formula  space group  theory  in-plane (ab) hole effective mass [m0]  c-axis hole effective mass [m0]
AuInF6  #92  DFT (r2SCAN)  9.3  35